DFT results

| Compound | Space group | System | Method | Result |
|---|---|---|---|---|
| monoclinic Ag2Al2GeS6 | C2/m | - | r2SCAN meta-GGA | nearest-neighbour Ag–S distance 2.38 angstrom; nearest-neighbour Al–S distance 2.39 angstrom; nearest-neighbour Ge–S distance 2.40 angstrom |
| tetragonal MgTi2Zr | P4mm | - | r2SCAN meta-GGA | unscreened intraband plasma energy 2.71 eV; minimum unscreened ħω_p over polarizations 2.52 eV; lowest bulk plasmon energy 15.64 eV; negative of the ratio of the real to the imaginary part of the permittivity at 633 nm 0.30; solar absorptance of an opaque sample 37 %; VLT (10 nm film) 19 % |
| Gd3YAu4 | Pmm2 | - | r2SCAN meta-GGA | ħω_p 2.95 eV; root-mean-square Fermi velocity 3.45 ×10⁵ m/s; product of resistivity and mean free path 21.3 ×10⁻¹⁶ Ω m²; ħω_p,min 2.58 eV; Drude plasma energy (maximum over directions) 3.13 eV; ρλ along the most favorable axis 19.6 ×10⁻¹⁶ Ω m² |
| orthorhombic OsSm3(001) surface | Pnma | outermost layer Os, subsurface Sm | r2SCAN meta-GGA | electron work function 3.10 eV |
| hexagonal Hf4InN2S | P-6m2 | - | r2SCAN meta-GGA | intensity reflection coefficient at 450 nm 51 %; intensity reflection coefficient at 550 nm 53 %; intensity reflection coefficient at 633 nm 54 %; intensity reflection coefficient at 650 nm 53 % |
| orthorhombic FeIrNiV | Pmmm | - | r2SCAN meta-GGA | slope of ln(magnetic moment) vs. ln(volume) 1.74; modulus of hydrostatic compression 219 GPa |
| monoclinic KP3Si2 | C2/c | - | vdW-DF-cx | lattice constant a 10.129 angstrom; b-axis length 10.128 angstrom; unit-cell edge length c 21.072 angstrom; angle β between lattice vectors a and c 96.90 deg |
| orthorhombic Ba3Pd3Zn2 | Cmcm | - | r2SCAN meta-GGA | electron occupation of the 5p subshell per barium atom 6.0; occupied Ba 5p band center relative to the Fermi level -13.98 eV; electron occupation of the 4d subshell per palladium atom 9.7; occupied Pd 4d band center relative to the Fermi level -2.75 eV; electron occupation of the 3d subshell per zinc atom 10; occupied Zn 3d band center relative to the Fermi level -7.31 eV |
| monoclinic CuF6Li2Ni | P2_1/c | - | HSE06 hybrid DFT | calculated direct band gap 4.56 eV |
| YSH | P-6m2 | -0.8% biaxial strain in the (11-20) plane | HSE06 hybrid DFT | calculated Eg^dir 3.014 eV |
| orthorhombic GeRhSc(010) surface | Pnma | 8.2-Å-thick slab | r2SCAN meta-GGA | average nearest-neighbor distance 2.508 angstrom; film thickness measured between the outermost atomic centers 6.710 angstrom; shortest interatomic distance d_min 2.395 angstrom |
| orthorhombic copper cadmium germanium sulfide | - | conduction electrons | HSE06+SOC | maximum power factor per unit relaxation time (PF/τ) at 300 K 1.7 ×10¹⁰ W/(m K² s); maximum power factor per unit relaxation time (PF/τ) at 600 K 4.7 ×10¹⁰ W/(m K² s); maximum power factor per unit relaxation time (PF/τ) at 900 K 9.2 ×10¹⁰ W/(m K² s) |